Calculated properties

When antisite tungsten on the nitrogen sublattice in Mg₃WN₄ (No. 31) (2a position with (x, y, z) = (0, 0.83, 0.14)) is calculated with r²SCAN with HSE06 band edges (remark: further charges may be stable), the (+1/-1) thermodynamic transition level above the valence band edge is 3.45 eV, the (+1/-1) thermodynamic transition level below the conduction band edge is 1.38 eV, the (-1/-2) thermodynamic transition level above the valence band edge is 4.03 eV and the (-2/-3) thermodynamic transition level above the valence band edge is 4.67 eV.

We ran HSE06 on N on O's site in Ba3ZnON2 (P4/mmm) and found that its (0/-1) thermodynamic transition level above the valence band edge is 0.00 eV and its (0/-1) thermodynamic transition level below the conduction band edge is 1.29 eV.

We ran r²SCAN with HSE06 band edges on chlorine incorporated on the sulfur sublattice in Er₂HfS₅ (No. 62) (8d site (0.1, 0.04, 0.66)) (remark: 4f levels left out) and found that its (+1/0) thermodynamic transition level above the valence band edge is 2.05 eV and its (+1/0) thermodynamic transition level below the conduction band edge is 0.03 eV.

When nitrogen incorporated on the oxygen sublattice in MgS₂O₇ (No. 2) (2i site at (0.22, 0.52, 0.86)) is calculated with r²SCAN with HSE06 band edges, the (0/-1) thermodynamic transition level above the valence band edge is 2.99 eV and the (0/-1) thermodynamic transition level below the conduction band edge is 4.87 eV.

When antisite indium on the gallium site in amorphous O-In-Ga-Zn (14.3 at.% In, 14.3 at.% Ga and 14.3 at.% Zn, balance O) (arithmetic mean over sites) is calculated with r2SCAN (remark: the same calculation in HSE06 failed its lab check; a learned potential made the glass; only 1 of 6 sites gave a value), the (0/-2) thermodynamic transition level above the valence band edge is 2.90 eV.

When the tellurium vacancy in ZnBe₃Te₄ (No. 215) is calculated with r²SCAN with HSE06 band edges (remark: further charges may be stable), the (+2/0) thermodynamic transition level above the valence band edge is 0.95 eV, the (+2/0) thermodynamic transition level below the conduction band edge is 1.76 eV, the (0/-1) thermodynamic transition level above the valence band edge is 1.71 eV, the (0/-1) thermodynamic transition level below the conduction band edge is 1.00 eV, the (-1/-2) thermodynamic transition level above the valence band edge is 2.24 eV and the (-1/-2) thermodynamic transition level below the conduction band edge is 0.47 eV.

We ran DD-RSH-CAM on antisite silver on the zinc sublattice in AgZnPO₄ (No. 14) (remark: further charges may be stable) and found that its (0/-1) thermodynamic transition level above the valence band edge is 2.60 eV and its (0/-1) thermodynamic transition level below the conduction band edge is 3.41 eV.

We ran HSE06 on Li on Si's site in Rb2Li2SiO4 (P-1) and found that its (0/-1) thermodynamic transition level above the valence band edge is 1.63 eV, its (0/-1) thermodynamic transition level below the conduction band edge is 4.10 eV, its (-1/-2) thermodynamic transition level above the valence band edge is 3.62 eV, its (-1/-2) thermodynamic transition level below the conduction band edge is 2.10 eV, its (-2/-3) thermodynamic transition level above the valence band edge is 4.00 eV and its (-2/-3) thermodynamic transition level below the conduction band edge is 1.73 eV.

When a hydrogen interstitial defect in BS₂ (No. 14) is calculated with HSE06, the (+1/-1) thermodynamic transition level above the valence band edge is 1.31 eV and the (+1/-1) thermodynamic transition level below the conduction band edge is 1.96 eV.

We ran r²SCAN with HSE06 band edges on manganese incorporated on the strontium sublattice in delta′-SrSiO₃ (4e (0.26, 0.59, 0.34)) (remark: further charges may be stable) and found that its (+2/+1) thermodynamic transition level above the valence band edge is 0.41 eV, its (+2/+1) thermodynamic transition level below the conduction band edge is 6.10 eV, its (+1/0) thermodynamic transition level above the valence band edge is 1.78 eV, its (+1/0) thermodynamic transition level below the conduction band edge is 4.73 eV, its (0/-2) thermodynamic transition level above the valence band edge is 5.58 eV and its (0/-2) thermodynamic transition level below the conduction band edge is 0.93 eV.

We ran r²SCAN with HSE06 band edges on fluorine incorporated on the oxygen sublattice in Ca₂Pt₃O₈ (No. 166) (Wyckoff position 18h (0.15, 0.85, 0.24)) and found that its (+1/0) thermodynamic transition level above the valence band edge is 1.45 eV, its (+1/0) thermodynamic transition level below the conduction band edge is 1.46 eV, its (0/-1) thermodynamic transition level above the valence band edge is 2.10 eV and its (0/-1) thermodynamic transition level below the conduction band edge is 0.82 eV.

When interstitial H in InAl2As3 (Cc) is calculated with HSE06, the (+1/-1) thermodynamic transition level above the valence band edge is 1.00 eV and the (+1/-1) thermodynamic transition level below the conduction band edge is 1.04 eV.